First-principles data

La₂Al₃Ge (lanthanum aluminum germanide) (P-6m2, no. 187) by DFT (r2SCAN) -> unit cell volume 148.0 Å³, number of formula units Z 1, volume per atom 24.67 Å³
PtBr₂F₂ (P2₁/c, no. 14) by rev-vdW-DF2 -> unit cell volume (Z = 4) 422.4 Å³
CdMoTeO6 (P-421m) by HSE06+D3 (remark: D3 may have made this false) -> unit cell volume 246.1 Å³, number of atoms in the cell 18
InGaO₃ (indium gallium oxide) (Cmc2₁, no. 36) by r2SCAN+D3(BJ) -> unit cell volume 246.4 Å³, number of atoms in the cell 20
β-magnesium molybdate by r2SCANh -> unit cell volume 637.4 Å³, number of formula units Z 8
intermetallic Mn₅Ir (P4/mmm, no. 123) by DFT (PBEsol) (remark: doubtful) -> unit cell volume 70.42 Å³, number of atoms in the cell 6, volume per atom 11.74 Å³
WC-type hafnium monosulfide by DFT (r2SCAN) -> unit cell volume (Z = 1) 34.25 Å³
La₄Ga₂O₉ (lanthanum gallium oxide) (P2₁/c, no. 14) by DFT (PBEsol) -> unit cell volume 962.4 Å³, number of formula units Z 4
CsCdIrCl₆ (cesium cadmium iridium chloride) (P312, no. 149) by SevenNet-l3i5+D3(BJ) (machine-learned potential) -> unit cell volume (Z = 1) 276.7 Å³
intermetallic CoAg (P-6m2, no. 187) by RPBE -> unit cell volume (2 atoms) 30.49 Å³, volume per atom 15.24 Å³
δ-aluminum oxyhydroxide (Pmn2₁, no. 31) by BEEF-vdW -> unit cell volume (Z = 2) 59.28 Å³, volume per atom 7.410 Å³
SrAg2GeSi (Fmm2) by HSE12s -> unit cell volume (20 atoms) 422.0 Å³
CuInSnTe₂Se₂ (P1, no. 1) by hybrid DFT (HSE06) -> unit cell volume (7 atoms) 211.7 Å³
TaNb₃O₈ (tantalum niobium oxide) (Pmmm, no. 47) by DFT (PBE) -> unit cell volume 143.8 Å³, number of atoms in the cell 12
GeSe₂ (germanium diselenide) (I4/mcm, no. 140) by DFT (r2SCAN) -> unit cell volume (Z = 4) 270.3 Å³, volume per atom 22.52 Å³
Hf₂PtNiGe₂ (hafnium platinum nickel germanide) (P-4m2, no. 115) by optB88-vdW -> unit cell volume 108.9 Å³, number of formula units Z 1, volume per atom 18.16 Å³
Ba₃ScTi₂O₉ (barium scandium titanium oxide) (P-3m1, no. 164) by DFT (PBEsol) -> unit cell volume 196.8 Å³, number of formula units Z 1
SnIrO₄ (tin iridium oxide) (P2/c, no. 13) by r2SCAN+rVV10 -> unit cell volume 135.1 Å³, number of atoms in the cell 12, volume per atom 11.26 Å³
W7Ni (Im-3m) by DFT (PBEsol) -> unit cell volume (Z = 2) 242.4 Å³
intermetallic Fe₅GaPb₂ (I4/mmm, no. 139) by PET-OMat-S (machine-learned potential) -> unit cell volume (16 atoms) 249.3 Å³
K₂LiScBr₆ (potassium lithium scandium bromide) (I4/m, no. 87) by hybrid DFT (HSE06) -> unit cell volume (20 atoms) 603.4 Å³
seligmannite PbCuAsS₃ by B3LYP -> unit cell volume 622.8 Å³, number of atoms in the cell 24
delta-MgB₂H₈ by DFT (r2SCAN) -> unit cell volume (22 atoms) 186.1 Å³
C₇H₇Cl₅Ru (P-1, no. 2) by r2SCAN+rVV10 -> unit cell volume (40 atoms) 538.4 Å³